First-principles data

Within DFT-r2SCAN, TbReCo in Cmcm is found to have a cell volume (Z = 8) of 412.8 Å³ and a volume per atom of 17.20 Å³.